glassy Al0.45Si0.39Sc0.16Ox by HSE (remark: a learned potential made the glass) -> calculated gap with tail states 5.484 eV
amorphous Si51Al49 oxynitride with 34% N by r²SCAN (remark: a learned potential made the glass) -> calculated gap with tail states 3.607 eV
amorphous Al71Si29 oxide by r²SCAN (remark: a learned potential made the glass) -> calculated gap with tail states 4.278 eV
glassy SiSrTiOx (Si:Sr:Ti = 80:14:6) by r²SCAN (remark: a learned potential made the glass) -> calculated gap with tail states 3.469 eV
glassy Si0.65La0.26Ta0.09Ox by HSE (remark: a learned potential made the glass) -> calculated gap with tail states 5.346 eV
amorphous Si55Y38Al7 oxide by HSE (remark: a learned potential made the glass) -> calculated gap with tail states 5.745 eV
glassy SiScOx (Si:Sc = 86:14) by HSE (remark: a learned potential made the glass) -> calculated gap with tail states 5.824 eV
glassy Si0.41Al0.31Sc0.28Ox by r²SCAN (remark: a learned potential made the glass) -> calculated gap with tail states 4.314 eV